F(O) in rhombohedral BaMgC2O6 [#148] (at the defect's most favorable μ limit) was studied in r²SCAN with HSE06 band edges, where its defect formation energy E^f for a mid-gap Fermi level equals 2.23 eV.

Within r²SCAN with HSE06 band edges, K(Ba) in monoclinic TaLaBa2O6 [#12] (at the defect's most favorable μ limit) is found to have a defect formation energy E^f for a mid-gap Fermi level of -0.43 eV.

Si(Ga) in tetragonal GaZn2AgO4 [#121] (in equilibrium with the host's decomposition products) was studied in r²SCAN with HSE06 band edges (remark: further charges may be stable), where its defect formation energy E^f for a mid-gap Fermi level equals -0.27 eV.

Within r²SCAN+rVV10 with HSE06 band edges, v(Cd) in cubic Cd3MgS4 [#215] (at the defect's most favorable μ limit) (remark: further charges may be stable) is found to have a defect formation energy E^f for a mid-gap Fermi level of 2.31 eV.

Mg(Cu) in orthorhombic CuErS2 [#62] (at the defect's most favorable μ limit) was studied in r²SCAN with HSE06 band edges, where its defect formation energy E^f for a mid-gap Fermi level equals 1.13 eV.

Within r²SCAN+rVV10 with HSE06 band edges, Li(Cd) in monoclinic Sn2CdCaSe4 [#10] (at the defect's most favorable μ limit) (remark: Its formation energy is below zero at every Fermi level, so either the crystal takes up this defect in bulk, or a competing phase that would limit it isn't listed) is found to have a defect formation energy E^f for a mid-gap Fermi level of -0.30 eV.

Within r²SCAN+rVV10 with HSE06 band edges, Au(i) in orthorhombic AuK2P [#63] (at the defect's most favorable μ limit) (remark: further charges may be stable) is found to have a defect formation energy E^f for a mid-gap Fermi level of 1.49 eV.

Within r²SCAN+rVV10 with HSE06 band edges, v(Bi) in tetragonal Bi3O2S3 [#139] (Wyckoff 4e, fractional coordinates (0, 0, 0.21), defect formation energy minimized over allowed chemical potentials) (remark: further charges may be stable) is found to have a defect formation energy E^f for a mid-gap Fermi level of 0.83 eV.

Within r²SCAN with HSE06 band edges, interstitial H in SnTaO3 [C2] (in the growth that favours it most) is found to have a defect formation energy E^f for a mid-gap Fermi level of -0.01 eV.

V(Se) in triclinic K2GeSe3 [#2] (most favourable growth environment for this defect, position 2i, (x, y, z) = (0.37, 0.81, 0.92)) was studied in r²SCAN+rVV10 with HSE06 band edges (remark: further charges may be stable), where its defect formation energy E^f for a mid-gap Fermi level equals 0.99 eV.

V(Te) in tetragonal GaInCuAgTe4 [#82] (at the defect's most favorable μ limit) was studied in r²SCAN+rVV10 with HSE06 band edges, where its defect formation energy E^f for a mid-gap Fermi level equals 1.91 eV.

Li(Mg) in zinc-blende MgS (at the defect's most favorable μ limit) was studied in r²SCAN with HSE06 band edges, where its defect formation energy E^f for a mid-gap Fermi level equals 0.36 eV.